C₃H₃F₃LiNO₃S in P2₁/c
functional: r2SCAN+rVV10
mean F Bader volume: 15.0 Å3

elemental silicon-III
functional: r2SCAN
mean Si Bader volume: 18.4 Å3

ZrFe₄Zn₈ in I4/mmm
functional: r2SCAN
mean Zr Bader volume: 15.7 Å3
mean Fe Bader volume: 13.0 Å3
mean Zn Bader volume: 14.4 Å3

Y₆Ga₂S in P2₁/c
functional: r2SCAN
mean Y Bader volume: 22.9 Å3
mean Ga Bader volume: 39.7 Å3
mean S Bader volume: 26.7 Å3

Ba₅RhAg in P2₁/m
functional: r2SCAN
mean Ba Bader volume: 46.2 Å3
mean Rh Bader volume: 44.0 Å3
mean Ag Bader volume: 53.2 Å3

BaNb3O7N in Cm
functional: r2SCAN
mean Ba Bader volume: 26.1 Å3
mean Nb Bader volume: 9.8 Å3
mean O Bader volume: 14.9 Å3
mean N Bader volume: 18.8 Å3

Mn₅Rh₆Si in Immm
functional: r2SCAN
mean Mn Bader volume: 10.3 Å3
mean Rh Bader volume: 17.0 Å3
mean Si Bader volume: 10.7 Å3

LaMg₂PtGe in I4mm
functional: r2SCAN
mean La Bader volume: 23.2 Å3
mean Mg Bader volume: 6.8 Å3
mean Pt Bader volume: 38.7 Å3
mean Ge Bader volume: 33.6 Å3